Q: What does DFT (PBEsol) give for Au1 Ba2 Ca1 Sr1 (space group P4/mmm, no. 123)?
A: The bulk modulus is 19 GPa.